Computed values

r2SCAN+rVV10 run on Cu3Pt2Mo3 [No. 155] finished: density of states within about 0.2 eV of the Fermi level = 0.527 states/eV per atom
DFT (LDA) run on AlAg2AuSc4 [No. 166] finished: density of states within about 0.2 eV of the Fermi level = 0.901 states/eV per atom
DFT (r2SCAN) run on cubic perovskite SrFeO3 [Pm-3m], +3% uniaxial strain along [001] finished: density of states within about 0.2 eV of the Fermi level = 0.157 states/eV per atom, spin polarisation near the Fermi level = 21.62 %, largest spin moment on one atom = 3.309 μB, energy relative to the unstrained cell = 5.417 meV/atom, uniaxial stress, positive in tension = 5.347 GPa [expt.: unstrained SrFeO3 (perovskite, Pm-3m): ordered moment 2.7 μB (for Fe, 77 K, helical spin structure)]
DFT-PBEsol run on MoNb4Hf4 [No. 139], -1.2% uniaxial strain along [100] finished: density of states within about 0.2 eV of the Fermi level = 1.472 states/eV per atom, energy relative to the unstrained cell = 1.326 meV/atom, uniaxial stress, positive in tension = -1.754 GPa
r2SCAN+rVV10 run on AlCu2Ta [No. 123], on the lattice of TaRh2Al finished: density of states within about 0.2 eV of the Fermi level = 0.464 states/eV per atom
DFT (LDA) run on MoVS4 [Cm], sheet, 1 layer finished: density of states within about 0.2 eV of the Fermi level = 0.539 states/eV per atom
DFT (LDA) run on cubic Al3Zr finished: density of states within about 0.2 eV of the Fermi level = 0.452 states/eV per atom, mean Fermi velocity = 7.170 10⁵ m/s
vdW-DF-C09 run on Cu3Pd [R-3m] finished: density of states within about 0.2 eV of the Fermi level = 0.348 states/eV per atom, mean Fermi velocity = 8.165 10⁵ m/s
hybrid DFT (HSE06) run on GaNi2Mg [No. 123], (110) slab, 6.2 Å film (remark: doubtful) finished: density of states within about 0.2 eV of the Fermi level = 0.557 states/eV per atom
DFT (r2SCAN) run on infinite-layer CuSrO2, -1.2% biaxial strain in the (100) plane finished: density of states within about 0.2 eV of the Fermi level = 0.174 states/eV per atom, mean Fermi velocity = 6.902 10⁵ m/s, energy relative to the unstrained cell = 2.665 meV/atom, mean in-plane stress, positive in tension = -2.760 GPa
DFT-PBEsol run on Ni4MnY2P3 [No. 115] finished: density of states within about 0.2 eV of the Fermi level = 0.605 states/eV per atom, spin polarisation near the Fermi level = 0.40 %, shear modulus (Hill average) = 73.68 GPa, Young's modulus (Hill average) = 191.2 GPa, elastic constant C11 = 256.1 GPa, elastic constant C12 = 91.90 GPa
DFT (LDA) run on GaCo2Fe [No. 123] finished: density of states within about 0.2 eV of the Fermi level = 0.551 states/eV per atom, mean Fermi velocity = 3.303 10⁵ m/s, spin polarisation near the Fermi level = 1.69 %, shear modulus (Hill average) = 82.25 GPa, Young's modulus (Hill average) = 220.3 GPa, elastic constant C11 = 374.3 GPa
AM05 run on CuCd [No. 123] finished: density of states within about 0.2 eV of the Fermi level = 0.253 states/eV per atom, mean Fermi velocity = 13.77 10⁵ m/s
r2SCAN+rVV10 run on Cu2SrP [No. 119] finished: density of states within about 0.2 eV of the Fermi level = 0.467 states/eV per atom, mean Fermi velocity = 4.026 10⁵ m/s
DFT (LDA) run on Sn4AgAuNi2 [No. 10] finished: density of states within about 0.2 eV of the Fermi level = 0.422 states/eV per atom
LAK run on Mn2B [No. 140], at 8 GPa finished: density of states within about 0.2 eV of the Fermi level = 0.741 states/eV per atom